Simulation summary

At the vdW-DF2 level, hexagonal AgPt₂La₃Mg₃ (P6̄2m, no. 189) shows a density of states within about 0.2 eV of the Fermi level of 0.760 states/eV per atom.
According to HSE06, a sheet of HfSnTeS3 has a density of states within about 0.2 eV of the Fermi level of 0.138 states/eV per atom.
At the r2SCAN+rVV10 level, Sr3CuAg2As3 (R32) (-1% biaxial strain in the (10-10) plane) shows a density of states within about 0.2 eV of the Fermi level of 0.134 states/eV per atom, an energy relative to the unstrained cell of 1.820 meV/atom and a mean in-plane stress, positive in tension of -1.249 GPa.
At the v2-sregTM level, MgCu2WN4 (I-42m) (+1.5% uniaxial strain along [100]) shows a density of states within about 0.2 eV of the Fermi level of 0.675 states/eV per atom.
At the r2SCAN level, rhombohedral GaNiRu₂Zr₄ (R3̄m, no. 166) (+1.6% uniaxial deformation along [0001], cell otherwise fixed) shows a density of states within about 0.2 eV of the Fermi level of 0.751 states/eV per atom, an energy relative to the unstrained cell of 2.666 meV/atom and a uniaxial stress, positive in tension of 3.079 GPa.
At the PBEsol level, tetragonal Al₂CuPt (I4/mmm, no. 139) shows a density of states within about 0.2 eV of the Fermi level of 0.216 states/eV per atom, a mean Fermi velocity of 11.29 10⁵ m/s, a shear modulus (Hill average) of 35.70 GPa, a Young's modulus (Hill average) of 100.1 GPa, an elastic constant C11 of 268.7 GPa and an elastic constant C12 of 76.04 GPa.
At the HSE06 level, SrTaB4 (P6/mmm) shows a density of states within about 0.2 eV of the Fermi level of 0.222 states/eV per atom.
At the r2SCAN+D3(BJ) level, tetragonal V₂Te (P4/nmm, no. 129) shows a density of states within about 0.2 eV of the Fermi level of 0.839 states/eV per atom.